First-principles data

With DFT (LDA), we obtain for Sc₃GaAl₂N₆ in P-3m1, #164 a hole mass (harmonic mean over directions) of 0.666 m_e.

With r2SCAN+rVV10, we obtain for BaGa₂As₂ in P2₁/c, #14 (at 600 K) a lattice thermal conductivity of 1.2 W/(m K), an isotopically pure lattice thermal conductivity of 1.3 W/(m K), a lattice thermal conductivity in 100 nm grains of 1.0 W/(m K), a lattice thermal diffusivity of 0.78 mm²/s, an isochoric heat capacity of 1.61 MJ/(m³ K) and a heat capacity weighted anharmonic linewidth percent of frequency of 3.1.